First-principles data

[PET-OMat-S (machine-learned potential)] tetragonal Ba4GeBr10 [I4/m]: volume of the unit cell = 1116 Å³, number of atoms in the cell = 30
[SevenNet-l3i5 (machine-learned potential)] monoclinic CoPdGe2 [P2_1]: unit cell volume = 116.1 Å³, number of atoms in the cell = 8
[DFT (r2SCAN)] monoclinic ordered MgIn0.5Ga1.5 [C2/c]: unit cell volume = 475.9 Å³, number of atoms in the cell = 24
[DFT (r2SCAN)] trigonal RaAs2O6 [P-31m]: cell volume = 126.6 Å³, number of atoms in the cell = 9
[MACE-MPA-0 (machine-learned potential)] CeTe [Fm-3m]: unit cell volume = 257.4 Å³, number of atoms in the cell = 8
[PET-OMat-S (machine-learned potential)] hexagonal Hf3Co3Ge2Si [P-62m]: unit-cell volume (Z = 1) = 134.3 Å³
[r2SCAN+D4] PSe2 [C2]: unit cell volume (24 atoms) = 641.6 Å³, volume per atom = 26.73 Å³
[DFT (r2SCAN)] orthorhombic barium germanate: unit-cell volume = 341.5 Å³, number of atoms in the cell = 20, volume per atom = 17.07 Å³
[DFT (r2SCAN)] trigonal Ca3LaH9 [P-3m1]: unit cell volume (39 atoms) = 490.2 Å³
[MACE-MPA-0 (machine-learned potential)] Y2O2Se [I4/mmm]: cell volume V = 179.3 Å³, number of formula units Z = 2
[DFT (r2SCAN)] orthorhombic Fe5Ir7 [Cmmm]: unit cell volume (Z = 2) = 321.6 Å³
[DFT-PBEsol] Mo3Ru5 [P-6m2]: unit-cell volume (8 atoms) = 112.5 Å³
[DFT (r2SCAN)] orthorhombic Mg2Ru5B4 [Pbam]: unit cell volume = 246.2 Å³, number of formula units Z = 2
[DFT (r2SCAN)] monoclinic yttrium sesquichloride [C2/m]: unit cell volume = 526.6 Å³, number of formula units Z = 4, volume per atom = 26.33 Å³
[DFT (r2SCAN)] monoclinic ThZr5Ni2 [P2_1/m]: volume of the unit cell (Z = 2) = 338.4 Å³, volume per atom = 21.15 Å³
[DFT (r2SCAN)] orthorhombic barium orthosilicate: conventional cell volume (28 atoms) = 447.7 Å³
[DFT (LDA)] tetragonal ReMoO6 [P42_12]: unit cell volume = 207.4 Å³, number of atoms in the cell = 16
[DFT-PBEsol] Ga3In2P4Sb [Cm]: unit-cell volume = 472.1 Å³, number of formula units Z = 2, volume per atom = 23.61 Å³
[DFT (r2SCAN)] orthorhombic NaZnGe [Imm2]: cell volume = 231.8 Å³, number of atoms in the cell = 12
[DFT-PBEsol] hexagonal BaAu3Cu2 [P6/mmm]: unit cell volume (6 atoms) = 115.4 Å³, volume per atom = 19.24 Å³
[r2SCAN+U] rhombohedral Mn2TiRuO6 [R3]: unit cell volume (hexagonal axes) = 321.6 Å³, number of formula units Z = 3, volume per atom = 10.72 Å³
[OFR2] monoclinic CsAuTeSe2 [C2/c]: volume of the conventional unit cell = 655.3 Å³, number of formula units Z = 4
[HSE12] monoclinic K2LiYb3S6 [C2/m]: volume of the unit cell (Z = 2) = 586.6 Å³, volume per atom = 24.44 Å³
[DFT-PBEsol] tetragonal Ce2CoNiN [P4/mmm]: cell volume V = 83.54 Å³, number of atoms in the cell = 5